DFT results

## orthorhombic ZnSb, n-type carriers
r2SCAN with spin–orbit coupling results
remark: The undoped crystal's own electrons and holes change the coefficient by 10 μV/K or more up to 10¹⁹ per cm³ at 600 K and up to 10¹⁹ at 900 K, and the second set's often at heavier doping and lower temperature too. Those values hang on the gap, and on giving electrons and holes the same relaxation time. r2SCAN usually makes a gap too narrow. HSE06 gives these bands a gap of 0.57 eV
Seebeck coefficient at 300 K (doping 1e+18 per cm³): -446 μV/K
Seebeck coefficient at 300 K (doping 1e+19 per cm³): -254 μV/K
Seebeck coefficient at 300 K (doping 1e+20 per cm³): -98 μV/K
Seebeck coefficient at 300 K (doping 1e+21 per cm³): -43 μV/K

## Hf2Ta2AlC3 (P63/mmc)
r²SCAN results
absorption of a small sphere in water (400 to 700 nm): 12 μm²/μm³
absorption of a small sphere in water (700 to 1350 nm): 3.1 μm²/μm³